Simulation summary

Q: What does HSE06 + spin-orbit coupling give for orthorhombic ZrBiAgS4 (Imma)?
A: The thermopower S (undoped, a direction, 900 K) is -302 μV/K, the Seebeck coefficient along b at zero doping and T = 900 K is -181 μV/K and the Seebeck coefficient along c at zero doping and T = 900 K is 828 μV/K.

Task: estimate the r²SCAN result for cubic RhNi4Zr (F-43m).
Answer: imaginary dielectric function ε2 (interband only) at 0.5 eV 91, imaginary dielectric function ε2 (interband only) at 0.75 eV 91, imaginary dielectric function ε2 (interband only) at 1 eV 65, imaginary dielectric function ε2 (interband only) at 1.25 eV 45, imaginary dielectric function ε2 (interband only) at 1.5 eV 34 and imaginary dielectric function ε2 (interband only) at 2 eV 24

Task: estimate the r²SCAN result for orthorhombic Ru3Y2Ge5 (Ibam).
Answer: volume 18 A^3/atom

Q: What does r²SCAN give for monoclinic Nb2Ba2O7 (C2/m)?
A: The effective mass of electrons is 0.58 m0.

Task: estimate the r²SCAN result for rhombohedral RhSrF6 (R-3).
Answer: density 4.09 g/cm3

Q: What does r2SCAN shifted to the HSE06 gap give for Sr3CrN4 (Pbca)?
A: The refractive index at 589 nm for light polarized along a is 2.59, the refractive index along the b axis at 589 nm is 2.61 and the refractive index nc at 589 nm is 2.64.

Q: What does r²SCAN give for monoclinic LiSbSiO5 (C2/c)?
A: The mn* at 3° to the bc-plane normal is 0.39 m0, the effective electron mass at 3° to the c direction is 0.45 m0 and the electron effective mass me* along the b direction is 0.63 m0.

Task: estimate the PBEsol result for orthorhombic Sn3HgCs2Se8 (P212121).
Answer: E_f -0.6 eV/atom